Al₂GeSb₂ (space group Pmn2₁) was studied in r2SCAN+rVV10, where its mass per unit volume equals 4.41 g/cm3, its formation energy with respect to competing phases equals 27 meV per atom, its cohesive energy Ec equals 3.59 eV/atom and its density of states at the Fermi energy equals 0.01 per eV per atom.